Computed values

Compound  Space group  Case  Theory  Remark  Result
RuCo$_{2}$Ni$_{2}$Al$_{5}$  R3m, no. 160  -  HSEsol  -  average DOS within approximately ±0.2 eV of the Fermi level 0.168 states/eV per atom; spin polarization near E$_{F}$ 14.08 %; maximum local spin moment 1.433 Bohr magnetons
Ba$_{2}$GaTaO$_{6}$  Fm$\bar{3}$m, no. 225  at T = 600 K  DFT-r2SCAN  -  50% thermal conductivity accumulation frequency at 100 nm grain size 110 cm⁻¹; 90% thermal conductivity accumulation frequency at 100 nm grain size 347 cm⁻¹
HfTiAu$_{2}$  P4mm, no. 99  -0.75% isotropic strain within the (001) plane  HSE12  -  theoretical energy gap 0.0 eV
magnesium metaphosphate (MgP$_{2}$O$_{6}$)  C2/c, no. 15  -  DFT-r2SCAN  -  wavenumber of the most intense infrared band 1009 cm⁻¹; integrated IR intensity (strongest peak) 1194 km/mol; total IR intensity 6152 km/mol; largest ω$_{LO}$ among the polar modes 1380 cm⁻¹
NiP$_{2}$Se$_{6}$  C2, no. 5  -  r2SCAN+rVV10 and r2SCAN  -  elastic modulus c$_{44}$ 3.2 GPa; elastic modulus c$_{55}$ 7.7 GPa; elastic modulus c$_{66}$ 27.1 GPa; elastic modulus c$_{15}$ -1.1 GPa; elastic modulus c$_{25}$ -0.8 GPa; elastic modulus c$_{35}$ 0.1 GPa
BaSr2As2  P-3m1  -  PBEsol+D3  -  lowest ω$_{opt}$(Γ) (< 0 if imaginary) 80.54 cm⁻¹
La$_{3}$Co$_{2}$O$_{9}$  Cc, no. 9  -  r2SCAN+U  -  formation energy from the elements -2.4 eV/atom
SrZr$_{4}$(PO$_{4}$)$_{6}$  R$\bar{3}$, no. 148  Sr-on-Zr antisite defect, 6c site (0, 0, 0.15), most favorable growth conditions for this defect  r2SCAN with HSE06 band edges  further charges may be stable  E$_{form}$ at the VBM (q = -1) 5.25 eV; E$_{form}$ at the VBM (q = -2) 7.54 eV
La$_{4}$GeTe$_{2}$Se  P2/m, no. 10  -  r2SCAN+rVV10  -  partial DOS of Se 4p states at E$_{F}$ per eV and Se atom 0.041
Y$_{4}$AlSb  F$\bar{4}$3m, no. 216  -  DFT-r2SCAN  -  5p-projected electron count per Sb site in the occupied bands 3.8; antimony 5p band centre (filled states only, Fermi level at zero) -3.12 eV
ScSb$_{3}$S$_{6}$  P2$_{1}$/m, no. 11  -  r2SCAN with spin–orbit coupling  -  spin splitting of the valence band 0.00 meV; linear spin-splitting coefficient for holes 0.00 eV Å; spin splitting Δ$_{CB}$ 0.00 meV; conduction-band spin-splitting constant α 0.00 eV Å
InGa7As8  F-43m  As on In's site, in the growth that favours it most  r2SCAN with HSE06 band edges  further charges may be stable  formation energy with the Fermi level at midgap 0.98 eV
Cd$_{4}$ZnTe$_{5}$  R3m, no. 160  Mn dopant on a Zn site  r2SCAN+rVV10 with HSE06 band edges  -  unpaired electron count at charge 0 5
Ru$_{3}$Ni$_{2}$Al$_{5}$  P2/m, no. 10  -  DFT-PBEsol  -  formation energy from the elements -0.7 eV/atom
MgInGaSe$_{4}$  I$\bar{4}$, no. 82  -  r2SCAN and r2SCAN+rVV10  signs depend on the cell's orientation  EO coefficient r63 -3.62 pm/V; EO coefficient r41 -3.02 pm/V; EO coefficient r13 0.91 pm/V; EO coefficient r51 0.82 pm/V
Ag$_{2}$CrV$_{2}$S$_{6}$  C2/m, no. 12  -  r2SCAN with spin–orbit coupling  -  orbital magnetic moment of vanadium with spins along [1 0 0.15] -0.022 Bohr magnetons; orbital magnetic moment of vanadium with spins along [0.07 0 1] -0.020 Bohr magnetons